First-principles data

At the DFT-PBE level, rhombohedral magnesium tin nitride (MgSnN2) (space group R-3m) shows a unit cell volume (hexagonal axes, 12 atoms) of 190.3 Å³ and a volume per atom of 15.85 Å³.
At the WC level, rock-salt zirconium mononitride (space group Fm-3m) shows a unit cell volume (8 atoms) of 94.11 Å³ and a volume per atom of 11.76 Å³.
At the rev-vdW-DF2 level, monoclinic Mo3Se2Br (space group P2_1/m) shows a unit cell volume of 283.9 Å³ and a number of formula units Z of 2.
At the DFT-PBEsol level, tetragonal NbSi3C2Ge2 (space group P-4m2) shows a unit cell volume of 115.7 Å³ and a number of formula units Z of 1.